r2SCAN+rVV10 gives InSbSe (#8) (at 600 K) a v<sub>median</sub> of heat carriers along the axis of smallest κ of 0.85 km/s and a median lifetime of phonons carrying heat along the worst-conducting direction of 20 ps. r2SCAN+rVV10 predicts that In<sub>3</sub>AsS<sub>3</sub> (#8) (at 600 K) has a κ-weighted median phonon group velocity for transport along the most conductive direction of 1.4 km/s and a median relaxation time τ of the heat carriers in the direction of maximum thermal conductivity of 5.6 ps. r2SCAN+rVV10 gives GeTeSe (C2/m) (at 300 K) a v<sub>median</sub> of heat carriers along the axis of smallest κ of 0.92 km/s and a median lifetime of phonons carrying heat along the worst-conducting direction of 7.1 ps. r2SCAN+U predicts that BaNi<sub>2</sub>(AsO<sub>4</sub>)<sub>2</sub> (#148) (at 300 K) has a κ-weighted median phonon group velocity for transport along the most conductive direction of 2.1 km/s and a median relaxation time τ of the heat carriers in the direction of maximum thermal conductivity of 5.5 ps. r2SCAN+rVV10 predicts that YAsS<sub>4</sub> (#2) (at 300 K) has a v<sub>median</sub> of heat carriers along the axis of smallest κ of 1.1 km/s and a median lifetime of phonons carrying heat along the worst-conducting direction of 22 ps. r²SCAN predicts that NaYRuH<sub>6</sub> (#216) (at 600 K) has a v<sub>median</sub> of heat-carrying phonons of 3.0 km/s. r2SCAN+rVV10 predicts that CuGeS<sub>3</sub> (#11) (at 300 K) has a v<sub>median</sub> of heat carriers along the axis of smallest κ of 1.4 km/s and a median lifetime of phonons carrying heat along the worst-conducting direction of 25 ps. r2SCAN+rVV10 gives vanadium dioxyfluoride (#62) (at 300 K) a v<sub>median</sub> of heat carriers along the axis of smallest κ of 1.7 km/s and a median lifetime of phonons carrying heat along the worst-conducting direction of 6.0 ps. r2SCAN+rVV10 gives CrTeS4 (P2/m) (at 600 K) a v<sub>median</sub> of heat carriers along the axis of smallest κ of 1.5 km/s and a median lifetime of phonons carrying heat along the worst-conducting direction of 32 ps. r²SCAN predicts that NdBi<sub>2</sub>O<sub>4</sub>I (#123) (at 600 K) has a κ-weighted median phonon group velocity for transport along the most conductive direction of 1.6 km/s and a median relaxation time τ of the heat carriers in the direction of maximum thermal conductivity of 4.1 ps. r²SCAN predicts that praseodymium pentaphosphide (#11) (at 300 K) has a κ-weighted median phonon group velocity for transport along the most conductive direction of 2.1 km/s and a median relaxation time τ of the heat carriers in the direction of maximum thermal conductivity of 16 ps. r²SCAN predicts that BaTa2O6 (P-31m) (at 600 K) has a v<sub>median</sub> of heat carriers along the axis of smallest κ of 1.3 km/s and a median lifetime of phonons carrying heat along the worst-conducting direction of 3.5 ps.